Computed values

orthorhombic YAl2GaN4 in #25
functional: GGA-PBEsol
unit cell volume: 98.20 Å³
number of atoms in the cell: 8

triclinic Ba2YLuO5 in #1
functional: HSE06
volume of the conventional unit cell (Z = 2): 326.8 Å³

hexagonal PrCdTl in #194
functional: r²SCAN
volume of the conventional unit cell: 164.0 Å³
number of formula units Z: 2

CdHgSe2 in P-4m2
functional: GGA-PBEsol
volume of the unit cell: 229.1 Å³
number of atoms in the cell: 8

rhombohedral InAl3O6 in #146
functional: GGA-PBE
cell volume V (hexagonal axes): 292.1 Å³
number of formula units Z: 3
volume per atom: 9.736 Å³

rhombohedral La6TaO12 in #148
functional: GGA-PBEsol
unit-cell volume (hexagonal axes): 893.7 Å³
number of formula units Z: 3

tetragonal ordered MgS0.8Se0.2 in #139
functional: HSE06
cell volume V: 362.2 Å³
number of atoms in the cell: 20

triclinic Ra2Po3 in #2
functional: r2SCAN+rVV10
unit-cell volume (Z = 1): 235.9 Å³

NbMoCo4 in F-43m
functional: SevenNet-0 (machine-learned potential)
cell volume V (Z = 4): 299.5 Å³

orthorhombic Pr2GeAs in #63
functional: vdW-DF-cx
cell volume: 422.7 Å³
number of atoms in the cell: 16

monoclinic CuZnGaSe3 in #8
functional: r²SCAN
cell volume V (12 atoms): 265.8 Å³

hexagonal Ti3Ni3Ge2Si in #174
functional: GGA-PBE
volume of the unit cell (9 atoms): 124.0 Å³
volume per atom: 13.78 Å³

baghdadite (Ca3ZrSi2O9)
functional: r2SCAN0
unit-cell volume: 773.4 Å³
number of atoms in the cell: 60

MgSnO3 in Pnma
functional: r2SCAN+D3(BJ)-ATM
unit cell volume (Z = 4): 217.9 Å³
volume per atom: 10.90 Å³

Y4GePTe2 in Cmmm
functional: HSE06
unit cell volume (16 atoms): 424.1 Å³

Pd5PtCu2 in P4/nmm
functional: r²SCAN
cell volume V: 226.9 Å³
number of atoms in the cell: 16